First-principles data

calcium cobalt manganese oxide CaCo2Mn4O12 (C2) / r2SCAN+U+rVV10 / hole mass (along a): 3.1 m_e / hole mass (along b): 3.1 m_e
HgGaSCl (P3m1) / r2SCAN+rVV10 / hole mass (in the ab plane): 0.48 m_e / hole mass (along c): 1.6 m_e